Computed values

AgCuGa2O4 (space group P-6m2), Ga vacancy, in the growth that favours it most by r2SCAN with HSE06 band edges (remark: further charges may be stable) -> defect formation energy E^f for a mid-gap Fermi level 3.74 eV
chalcopyrite MgSnAs₂, Fe_Sn, growth conditions most conducive to defect formation by r2SCAN+rVV10 with HSE06 band edges -> defect formation energy E^f for a mid-gap Fermi level 1.57 eV
CsOH·3H₂O (space group P2₁/c), F_O, site 4e, (x, y, z) = (0.3, 0.53, 0.11), μ limit with the lowest defect E_form by r2SCAN+rVV10 with HSE06 band edges -> defect formation energy E^f for a mid-gap Fermi level 0.08 eV
CdAlSbTe (space group R3m), Pm_Cd, growth conditions most conducive to defect formation by r2SCAN+rVV10 with HSE06 band edges (remark: further charges may be stable) -> defect formation energy E^f for a mid-gap Fermi level 1.94 eV
barium calcium zinc phosphide BaCaZnP₂ (space group Cmc2₁), Fe_Zn, growth conditions most conducive to defect formation by r2SCAN+rVV10 with HSE06 band edges -> defect formation energy E^f for a mid-gap Fermi level 0.58 eV
Ba₂GeTe₂Se₂ (space group P2₁/m), V_Ba, site 2e, (x, y, z) = (0.23, 0.25, 0.56), μ limit with the lowest defect E_form by r2SCAN+rVV10 with HSE06 band edges -> defect formation energy E^f for a mid-gap Fermi level 1.07 eV
kieserite (MgSO₄·H₂O), Zn_Mg, growth conditions most conducive to defect formation by r2SCAN with HSE06 band edges -> defect formation energy E^f for a mid-gap Fermi level 0.10 eV
orthorhombic Sb₂Se₃ (space group Pnma), Se_Sb, Wyckoff 4c, x = 0.03, y = 0.25, z = 0.17, in the chemical potential limit that most favors the defect by r2SCAN+rVV10 with HSE06 band edges (remark: further charges may be stable) -> defect formation energy E^f for a mid-gap Fermi level 0.62 eV
calcium zinc arsenide CaZn₂As₂ (space group P3̄m1), Asᵢ, growth conditions most conducive to defect formation by r2SCAN with HSE06 band edges -> defect formation energy E^f for a mid-gap Fermi level 2.84 eV
CuScHfSe4 (space group Imma), Al on Hf's site, in the growth that favours it most by r2SCAN with HSE06 band edges -> defect formation energy E^f for a mid-gap Fermi level 0.58 eV
C₉H₁₀N₄S₂ (space group P1̄), Si_N, Wyckoff 2i, x = 0.28, y = 0.49, z = 0.97, at equilibrium with the decomposition phases by r2SCAN+rVV10 with HSE06 band edges -> defect formation energy E^f for a mid-gap Fermi level 5.75 eV
CsAsSe2 (space group Pbca), Se on As's site, in the growth that favours it most by r2SCAN+rVV10 with HSE06 band edges -> defect formation energy E^f for a mid-gap Fermi level 0.72 eV
cesium telluride Cs₂Te₂ (space group Pbam), O_Te, growth conditions most conducive to defect formation by r2SCAN+rVV10 with HSE06 band edges (remark: further charges may be stable) -> defect formation energy E^f for a mid-gap Fermi level 1.43 eV
kyawthuite (BiSbO4) (space group C2/c), Cl on O's site, site 8f at 0.19 0.46 0.68, in the growth that favours it most by r2SCAN with HSE06 band edges -> defect formation energy E^f for a mid-gap Fermi level 1.80 eV
magnesium nitride Mg₃N₂ (space group Ia3̄), C_N, 8a site (0, 0, 0), most favorable growth conditions for the defect by r2SCAN with HSE06 band edges -> defect formation energy E^f for a mid-gap Fermi level 1.88 eV
InSiSe₃ (space group P3̄1m), S_Se, growth conditions most conducive to defect formation by r2SCAN+rVV10 with HSE06 band edges -> defect formation energy E^f for a mid-gap Fermi level 0.10 eV
AgGaSiSe4 (space group I-4), Mg on Ga's site, in the growth that favours it most by r2SCAN+rVV10 with HSE06 band edges -> defect formation energy E^f for a mid-gap Fermi level -0.01 eV
Ag₂ZnGeSe₄ (space group I4̄), Al_Ge, growth conditions most conducive to defect formation by r2SCAN with HSE06 band edges -> defect formation energy E^f for a mid-gap Fermi level 0.27 eV
In6WO12 (space group R-3), interstitial O, in the growth that favours it most by r2SCAN with HSE06 band edges -> defect formation energy E^f for a mid-gap Fermi level 2.68 eV
magnesium cadmium sulfide MgCd₂S₃ (space group Imm2), In_Cd, growth conditions most conducive to defect formation by r2SCAN with HSE06 band edges (remark: further charges may be stable) -> defect formation energy E^f for a mid-gap Fermi level -0.49 eV
strontium terbium aluminum selenide Sr₂TbAlSe₅ (space group Cmc2₁), Co_Al, growth conditions most conducive to defect formation by r2SCAN+rVV10 with HSE06 band edges -> defect formation energy E^f for a mid-gap Fermi level 0.28 eV
2H-WSe2 (space group P63/mmc), interstitial H, in the growth that favours it most by r2SCAN+rVV10 with HSE06 band edges -> defect formation energy E^f for a mid-gap Fermi level 1.69 eV
ordered W₀.₅Mo₀.₅Se₂ (space group P6̄m2), Re_W, growth conditions most conducive to defect formation by r2SCAN+rVV10 with HSE06 band edges -> defect formation energy E^f for a mid-gap Fermi level 0.63 eV
GeAsSe (space group Pnna), N on Se's site, in the growth that favours it most by r2SCAN+rVV10 with HSE06 band edges -> defect formation energy E^f for a mid-gap Fermi level 2.56 eV